Calculated properties

When Mg2Ge3O8 in C2/m is calculated with r2SCAN, the depth of the hole polaron level is 2.20 eV and the STH binding energy is 0.92 eV.